When GaO6Ti3 (P-1, no. 2) is calculated with r2SCAN+U, the volume is 12.2 Å³/atom.

When Al4As4SeZn (R3m, no. 160) is calculated with PBEsol, the lowest optical phonon at the zone centre (negative if imaginary) is 44.86 cm⁻¹, the mean electronic relative permittivity is 9.143 and the long-wavelength refractive index (mean over directions) is 3.024.

When AgS8Sc5 (F-43m, no. 216) is calculated with r2SCAN, the bulk modulus is 76 GPa.

We ran r2SCAN on CuGaIrMg3Y3 (P-6, no. 174) and found that its electrons per atom (filled shells, Y 4d) is 2.3, its band centre from the Fermi level (filled shells, Y 4d) is -1.95 eV, its electrons per atom (filled shells, Ir 5d) is 8.2, its band centre from the Fermi level (filled shells, Ir 5d) is -2.53 eV, its electrons per atom (filled shells, Cu 3d) is 9.8 and its band centre from the Fermi level (filled shells, Cu 3d) is -3.15 eV.

When Ga2InSn (Fm-3m, no. 225) is calculated with PBEsol, the lowest optical phonon at the zone centre (negative if imaginary) is 85.05 cm⁻¹.

We ran r2SCAN+rVV10 on the KOH·4H2O (11-1) surface (P21/c, no. 14) (top layer O, then KH3, from the bulk band edges) and found that its surface electron affinity is 1.21 eV.

When the Cl9Cr2Cs3 (10-11) surface (P63/mmc, no. 194) (top layer Cl, then Cs, from the bulk band edges) is calculated with HSE06, the surface ionization energy is 7.31 eV.

When Mg4N5Pu (I4/m, no. 87) is calculated with HSE06, the calculated band gap is 2.26 eV.

We ran r2SCAN on anti-Ruddlesden–Popper As2Ca4O and found that its quadrupole coupling size (O) is 2.37 MHz and its highest NQR line (O) is 0.710 MHz.

When K6BrF5 (C2/m) is calculated with r2SCAN, the electron mass (at 11° from [101]) is 0.53 m_e and the electron mass (across that direction) is 0.52 m_e.

When CdMg3O4 (Pmmm, no. 47) ([100] axis strained uniaxially by +0.75%) is calculated with r2SCAN, the lowest optical phonon at the zone centre (negative if imaginary) is 119.5 cm⁻¹, the mean electronic relative permittivity is 3.577 and the long-wavelength refractive index (mean over directions) is 1.891.

When Cu2Nd2O5 (Pbam, no. 55) is calculated with r2SCAN, the rms displacement at 298 K (Nd, a) is 0.083 Å, the rms displacement at 298 K (Nd, b) is 0.072 Å, the rms displacement at 298 K (Nd, c) is 0.069 Å, the rms displacement at 298 K (Cu, a) is 0.074 Å, the rms displacement at 298 K (Cu, b) is 0.075 Å and the rms displacement at 298 K (Cu, c) is 0.056 Å.

We ran HSE06 on CaI4Pb (C2/m, no. 12) and found that its calculated band gap is 3.41 eV.

We ran HSE06 on Cu2Sb (Fm-3m, no. 225) and found that its density of states within about 0.2 eV of the Fermi level is 0.315 states/eV per atom and its mean Fermi velocity is 10.83 10⁵ m/s.

We ran r2SCAN on FePt3Zn2 (P4/mmm, no. 123) and found that its volume is 14.2 Å³/atom.

We ran r2SCAN on Co2SiZr2 (Cmmm, no. 65) and found that its elastic constant (C44) is 34.3 GPa, its elastic constant (C55) is 59.8 GPa and its elastic constant (C66) is 70.2 GPa.